| crystal | symmetry | case | method | remark | result | observed |
|---|---|---|---|---|---|---|
| Mg4IrCu | I422, No. 97 | - | r2SCAN | metallic, and in good metals electrons carry most of the heat | electronic thermal conductivity by Wiedemann Franz at 300 K 38 W/(m K); bulk over shear modulus 1.84; longitudinal sound speed 4.82 km/s; transverse sound speed 2.71 km/s; mean sound speed 3.01 km/s; Debye temperature 342 K; minimum lattice thermal conductivity 0.83 W/(m K) | - |
| ErNiIn | P-62m | - | r2SCAN | metallic, and in good metals electrons carry most of the heat | electronic thermal conductivity by Wiedemann Franz at 300 K 17 W/(m K); bulk over shear modulus 2.97; longitudinal sound speed 3.82 km/s; transverse sound speed 1.84 km/s; mean sound speed 2.07 km/s; Debye temperature 229 K; minimum lattice thermal conductivity 0.58 W/(m K) | - |
| Zr2CuGe4 | Cmcm, No. 63 | - | r2SCAN | metallic, and in good metals electrons carry most of the heat | electronic thermal conductivity by Wiedemann Franz at 300 K 26 W/(m K); bulk over shear modulus 1.51; longitudinal sound speed 5.58 km/s; transverse sound speed 3.31 km/s; mean sound speed 3.67 km/s; Debye temperature 423 K; minimum lattice thermal conductivity 1.0 W/(m K) | - |
| Y3ZnAl2 | P4/mmm, No. 123 | - | r2SCAN | metallic, and in good metals electrons carry most of the heat | electronic thermal conductivity by Wiedemann Franz at 300 K 23 W/(m K); bulk over shear modulus 1.55; longitudinal sound speed 5.17 km/s; transverse sound speed 3.04 km/s; mean sound speed 3.37 km/s; Debye temperature 352 K; minimum lattice thermal conductivity 0.77 W/(m K) | - |
| Ti2GaN | R-3m, No. 166 | - | r2SCAN | metallic, and in good metals electrons carry most of the heat | electronic thermal conductivity by Wiedemann Franz at 300 K 31 W/(m K); bulk over shear modulus 1.60; longitudinal sound speed 7.31 km/s; transverse sound speed 4.27 km/s; mean sound speed 4.74 km/s; Debye temperature 601 K; minimum lattice thermal conductivity 1.6 W/(m K) | - |
| δ′-niobium nitride | P6_3/mmc, No. 194 | at T = 300 K | r2SCAN | metallic, and in good metals electrons carry most of the heat; the lattice part leaves out scattering by electrons, so may be too high | electronic thermal conductivity by Wiedemann Franz at 300 K 41 W/(m K); lattice thermal conductivity (a) 160 W/(m K); lattice thermal conductivity (b) 160 W/(m K); lattice thermal conductivity (c) 130 W/(m K) | NbN (cubic, Fm-3m): thermal conductivity = 4.3 W/(m K) |
| Hf4GaC2Se | P-6m2, No. 187 | - | r2SCAN | metallic, and in good metals electrons carry most of the heat | electronic thermal conductivity by Wiedemann Franz at 300 K 39 W/(m K); bulk over shear modulus 1.34; longitudinal sound speed 5.24 km/s; transverse sound speed 3.20 km/s; mean sound speed 3.54 km/s; Debye temperature 418 K; minimum lattice thermal conductivity 1.0 W/(m K) | - |
| ScPt6In | P4/mmm | - | r2SCAN | metallic, and in good metals electrons carry most of the heat | electronic thermal conductivity by Wiedemann Franz at 300 K 41 W/(m K); bulk over shear modulus 2.68; longitudinal sound speed 4.35 km/s; transverse sound speed 2.17 km/s; mean sound speed 2.44 km/s; Debye temperature 288 K; minimum lattice thermal conductivity 0.76 W/(m K) | - |
| ScNi4As2 | P4_2/mnm, No. 136 | - | r2SCAN | metallic, and in good metals electrons carry most of the heat | electronic thermal conductivity by Wiedemann Franz at 300 K 20 W/(m K); bulk over shear modulus 2.60; longitudinal sound speed 5.75 km/s; transverse sound speed 2.90 km/s; mean sound speed 3.25 km/s; Debye temperature 410 K; minimum lattice thermal conductivity 1.2 W/(m K) | - |
| Sc5PS4 | Immm, No. 71 | - | r2SCAN | metallic, and in good metals electrons carry most of the heat | electronic thermal conductivity by Wiedemann Franz at 300 K 28 W/(m K); bulk over shear modulus 1.66; longitudinal sound speed 7.28 km/s; transverse sound speed 4.21 km/s; mean sound speed 4.67 km/s; Debye temperature 532 K; minimum lattice thermal conductivity 1.3 W/(m K) | - |
| Zr3Au2In | P4/mmm | - | r2SCAN | metallic, and in good metals electrons carry most of the heat | electronic thermal conductivity by Wiedemann Franz at 300 K 21 W/(m K); bulk over shear modulus 2.86; longitudinal sound speed 3.95 km/s; transverse sound speed 1.93 km/s; mean sound speed 2.17 km/s; Debye temperature 236 K; minimum lattice thermal conductivity 0.58 W/(m K) | - |
| TiW | Amm2 | - | r2SCAN | metallic, and in good metals electrons carry most of the heat | electronic thermal conductivity by Wiedemann Franz at 300 K 26 W/(m K); bulk over shear modulus 2.75; longitudinal sound speed 5.03 km/s; transverse sound speed 2.49 km/s; mean sound speed 2.79 km/s; Debye temperature 330 K; minimum lattice thermal conductivity 0.87 W/(m K) | - |
| HfCu4Au | F-43m, No. 216 | - | r2SCAN | metallic, and in good metals electrons carry most of the heat | electronic thermal conductivity by Wiedemann Franz at 300 K 27 W/(m K); bulk over shear modulus 2.22; longitudinal sound speed 4.66 km/s; transverse sound speed 2.47 km/s; mean sound speed 2.76 km/s; Debye temperature 344 K; minimum lattice thermal conductivity 0.94 W/(m K) | - |
| MnFe2 | C2/m | - | r2SCAN | metallic, and in good metals electrons carry most of the heat | electronic thermal conductivity by Wiedemann Franz at 300 K (PBEsol) 8.6 W/(m K); bulk over shear modulus 2.18; longitudinal sound speed 4.90 km/s; transverse sound speed 2.61 km/s; mean sound speed 2.92 km/s; Debye temperature 376 K; minimum lattice thermal conductivity 1.1 W/(m K) | - |
| MgHf2Sn | P4/mmm, No. 123 | - | r2SCAN | metallic, and in good metals electrons carry most of the heat | electronic thermal conductivity by Wiedemann Franz at 300 K 33 W/(m K); bulk over shear modulus 1.75; longitudinal sound speed 4.18 km/s; transverse sound speed 2.38 km/s; mean sound speed 2.65 km/s; Debye temperature 285 K; minimum lattice thermal conductivity 0.65 W/(m K) | - |
| Nb4ZnC2S | P-6m2 | - | r2SCAN | metallic, and in good metals electrons carry most of the heat | electronic thermal conductivity by Wiedemann Franz at 300 K 13 W/(m K); bulk over shear modulus 1.71; longitudinal sound speed 6.61 km/s; transverse sound speed 3.79 km/s; mean sound speed 4.21 km/s; Debye temperature 518 K; minimum lattice thermal conductivity 1.4 W/(m K) | - |
| scandium monoxide | Pmmn, No. 59 | - | r2SCAN | metallic, and in good metals electrons carry most of the heat | electronic thermal conductivity by Wiedemann Franz at 300 K 18 W/(m K); bulk over shear modulus 2.29; longitudinal sound speed 7.80 km/s; transverse sound speed 4.10 km/s; mean sound speed 4.58 km/s; Debye temperature 561 K; minimum lattice thermal conductivity 1.5 W/(m K) | - |
| C11b Ti2Pd | - | - | r2SCAN | metallic, and in good metals electrons carry most of the heat | electronic thermal conductivity by Wiedemann Franz at 300 K 47 W/(m K); bulk over shear modulus 2.33; longitudinal sound speed 5.84 km/s; transverse sound speed 3.05 km/s; mean sound speed 3.41 km/s; Debye temperature 404 K; minimum lattice thermal conductivity 1.0 W/(m K) | - |
| Sr2PdIn3 | Cm, No. 8 | - | r2SCAN | metallic, and in good metals electrons carry most of the heat | electronic thermal conductivity by Wiedemann Franz at 300 K 24 W/(m K); bulk over shear modulus 2.15; longitudinal sound speed 3.45 km/s; transverse sound speed 1.85 km/s; mean sound speed 2.07 km/s; Debye temperature 203 K; minimum lattice thermal conductivity 0.43 W/(m K) | - |
| Ta3Al5 | Cmmm, No. 65 | - | r2SCAN | metallic, and in good metals electrons carry most of the heat | electronic thermal conductivity by Wiedemann Franz at 300 K 35 W/(m K); bulk over shear modulus 1.91; longitudinal sound speed 5.45 km/s; transverse sound speed 3.03 km/s; mean sound speed 3.37 km/s; Debye temperature 397 K; minimum lattice thermal conductivity 1.0 W/(m K) | - |
| CaCu5-type YFe5 | - | - | r2SCAN | metallic, and in good metals electrons carry most of the heat | electronic thermal conductivity by Wiedemann Franz at 300 K (PBEsol) 43 W/(m K); bulk over shear modulus 1.98; longitudinal sound speed 5.41 km/s; transverse sound speed 2.97 km/s; mean sound speed 3.31 km/s; Debye temperature 400 K; minimum lattice thermal conductivity 1.0 W/(m K) | - |
| VMoGe4 | C2/m, No. 12 | - | r2SCAN | metallic, and in good metals electrons carry most of the heat | electronic thermal conductivity by Wiedemann Franz at 300 K 33 W/(m K); bulk over shear modulus 1.15; longitudinal sound speed 6.28 km/s; transverse sound speed 3.98 km/s; mean sound speed 4.38 km/s; Debye temperature 531 K; minimum lattice thermal conductivity 1.3 W/(m K) | - |
| HfGeSe | P4/nmm, No. 129 | - | r2SCAN | metallic, and in good metals electrons carry most of the heat | electronic thermal conductivity by Wiedemann Franz at 300 K 36 W/(m K); bulk over shear modulus 1.48; longitudinal sound speed 4.80 km/s; transverse sound speed 2.86 km/s; mean sound speed 3.16 km/s; Debye temperature 354 K; minimum lattice thermal conductivity 0.83 W/(m K) | - |
| α-molybdenum disilicide | - | - | r2SCAN | metallic, and in good metals electrons carry most of the heat | electronic thermal conductivity by Wiedemann Franz at 300 K 50 W/(m K); bulk over shear modulus 1.12; longitudinal sound speed 8.74 km/s; transverse sound speed 5.58 km/s; mean sound speed 6.13 km/s; Debye temperature 770 K; minimum lattice thermal conductivity 2.0 W/(m K) | Debye temperature = 684 K |
| B2 YMg | Pm-3m | - | r2SCAN | metallic, and in good metals electrons carry most of the heat | electronic thermal conductivity by Wiedemann Franz at 300 K 24 W/(m K); bulk over shear modulus 1.73; longitudinal sound speed 4.81 km/s; transverse sound speed 2.75 km/s; mean sound speed 3.05 km/s; Debye temperature 300 K; minimum lattice thermal conductivity 0.63 W/(m K) | - |
| ScZrAl4 | F-43m, No. 216 | - | r2SCAN | metallic, and in good metals electrons carry most of the heat | electronic thermal conductivity by Wiedemann Franz at 300 K 44 W/(m K); bulk over shear modulus 1.14; longitudinal sound speed 7.87 km/s; transverse sound speed 5.00 km/s; mean sound speed 5.50 km/s; Debye temperature 628 K; minimum lattice thermal conductivity 1.5 W/(m K) | - |
| NiAs-type IrSn | P6_3/mmc, No. 194 | - | r2SCAN | metallic, and in good metals electrons carry most of the heat | electronic thermal conductivity by Wiedemann Franz at 300 K 75 W/(m K); bulk over shear modulus 2.75; longitudinal sound speed 4.39 km/s; transverse sound speed 2.17 km/s; mean sound speed 2.44 km/s; Debye temperature 270 K; minimum lattice thermal conductivity 0.67 W/(m K) | - |
| α-Zr5Si4 | - | - | r2SCAN | metallic, and in good metals electrons carry most of the heat | electronic thermal conductivity by Wiedemann Franz at 300 K 8.9 W/(m K); bulk over shear modulus 1.58; longitudinal sound speed 6.75 km/s; transverse sound speed 3.96 km/s; mean sound speed 4.39 km/s; Debye temperature 494 K; minimum lattice thermal conductivity 1.2 W/(m K) | - |
| LaRh2B2N | I4/mmm, No. 139 | - | r2SCAN | metallic, and in good metals electrons carry most of the heat | electronic thermal conductivity by Wiedemann Franz at 300 K 69 W/(m K); bulk over shear modulus 2.42; longitudinal sound speed 6.24 km/s; transverse sound speed 3.22 km/s; mean sound speed 3.60 km/s; Debye temperature 461 K; minimum lattice thermal conductivity 1.3 W/(m K) | - |
| AgAl3 | Pmmn, No. 59 | - | r2SCAN | metallic, and in good metals electrons carry most of the heat | electronic thermal conductivity by Wiedemann Franz at 300 K 150 W/(m K); bulk over shear modulus 1.91; longitudinal sound speed 5.89 km/s; transverse sound speed 3.27 km/s; mean sound speed 3.64 km/s; Debye temperature 429 K; minimum lattice thermal conductivity 1.1 W/(m K) | - |
| Sc6O5 | C2/m, No. 12 | - | r2SCAN | metallic, and in good metals electrons carry most of the heat | electronic thermal conductivity by Wiedemann Franz at 300 K 8.6 W/(m K); bulk over shear modulus 1.97; longitudinal sound speed 7.98 km/s; transverse sound speed 4.39 km/s; mean sound speed 4.90 km/s; Debye temperature 635 K; minimum lattice thermal conductivity 1.8 W/(m K) | - |
| CaIr2Si2 | I4/mmm, No. 139 | - | r2SCAN | metallic, and in good metals electrons carry most of the heat | electronic thermal conductivity by Wiedemann Franz at 300 K 65 W/(m K); bulk over shear modulus 1.51; longitudinal sound speed 5.47 km/s; transverse sound speed 3.24 km/s; mean sound speed 3.59 km/s; Debye temperature 418 K; minimum lattice thermal conductivity 1.0 W/(m K) | - |